DFT results

[r2SCAN+rVV10] Si–P–Y–O glass (16.9 at.% Si, 8.6 at.% P, 7.6 at.% Y and 66.8 at.% O) (remark: a learned potential made the glass): electronic dielectric constant = 2.53, static dielectric constant = 6.22